Calculated properties

1. Mn2RhGe3 in Cmmm: r2SCAN largest atom-resolved magnetic moment 2.86 Bohr magnetons, saturation magnetic polarisation J_s 0.00 T, spin polarization ratio at the Fermi energy (absolute value) 0.00 %, energy of the lowest non-ferromagnetic order relative to the ferromagnetic state -68 meV per magnetic atom
2. Ba2PdO2N in Immm: r2SCAN (remark: the magnetic order is undecided) largest atom-resolved magnetic moment 0.56 Bohr magnetons, saturation magnetic polarisation J_s 0.11 T, spin polarization ratio at the Fermi energy (absolute value) 81 %, energy of the lowest non-ferromagnetic order relative to the ferromagnetic state 0.0 meV per magnetic atom
3. MgPuO4 in Cmmm: r2SCAN largest atom-resolved magnetic moment 1.95 Bohr magnetons, saturation magnetic polarisation J_s 0.00 T, energy of the lowest non-ferromagnetic order relative to the ferromagnetic state -3 meV per magnetic atom
4. TiTaO4 in #109: r2SCAN largest atom-resolved magnetic moment 0.61 Bohr magnetons, saturation magnetic polarisation J_s 0.00 T, energy of the lowest non-ferromagnetic order relative to the ferromagnetic state -11 meV per magnetic atom
5. U2SbTe in #166: r2SCAN+rVV10 largest atom-resolved magnetic moment 2.63 Bohr magnetons, saturation magnetic polarisation J_s 0.56 T, spin polarization ratio at the Fermi energy (absolute value) 36 %, energy of the lowest non-ferromagnetic order relative to the ferromagnetic state 26 meV per magnetic atom
6. YCoW2O8 in #2: r2SCAN+U (remark: the magnetic order is undecided) largest atom-resolved magnetic moment 2.58 Bohr magnetons, saturation magnetic polarisation J_s 0.17 T, energy of the lowest non-ferromagnetic order relative to the ferromagnetic state -21 meV per magnetic atom
7. NiScAlS4 in P4/nmm: r2SCAN+rVV10 largest atom-resolved magnetic moment 1.17 Bohr magnetons, saturation magnetic polarisation J_s 0.00 T, spin polarization ratio at the Fermi energy (absolute value) 0.00 %, energy of the lowest non-ferromagnetic order relative to the ferromagnetic state -228 meV per magnetic atom
8. Sc3Fe7B2 in #166: r2SCAN largest atom-resolved magnetic moment 2.62 Bohr magnetons, saturation magnetic polarisation J_s 0.97 T, spin polarization ratio at the Fermi energy (absolute value) 4 %, energy of the lowest non-ferromagnetic order relative to the ferromagnetic state 20 meV per magnetic atom
9. Ba4MgZnIr2O12 in P21/m: r2SCAN largest atom-resolved magnetic moment 1.13 Bohr magnetons, saturation magnetic polarisation J_s 0.00 T, energy of the lowest non-ferromagnetic order relative to the ferromagnetic state -34 meV per magnetic atom
10. HoCoNi2Be2 in #65: r2SCAN (remark: 4f moments left out) largest atom-resolved magnetic moment 0.92 Bohr magnetons, saturation magnetic polarisation J_s 0.00 T, spin polarization ratio at the Fermi energy (absolute value) 0.00 %, energy of the lowest non-ferromagnetic order relative to the ferromagnetic state -20 meV per magnetic atom
11. CrHf3N5 in #2: r2SCAN largest atom-resolved magnetic moment 2.36 Bohr magnetons, saturation magnetic polarisation J_s 0.00 T, energy of the lowest non-ferromagnetic order relative to the ferromagnetic state -7 meV per magnetic atom
12. Ba3CrO5 in #130: r2SCAN+U largest atom-resolved magnetic moment 1.49 Bohr magnetons, saturation magnetic polarisation J_s 0.00 T, energy of the lowest non-ferromagnetic order relative to the ferromagnetic state -1 meV per magnetic atom